Simulation summary

DFT-HSE06 run on SrVO3Cl (Pnma) finished: calculated minimum direct energy gap = 3.62 eV, theoretical density = 3.95 g/cm^3, E_compound − E_competing phases = 10 meV/atom
DFT-HSE06 run on Co₂In₂O₇ (I4₁/amd, tetragonal) finished: calculated minimum direct energy gap = 1.88 eV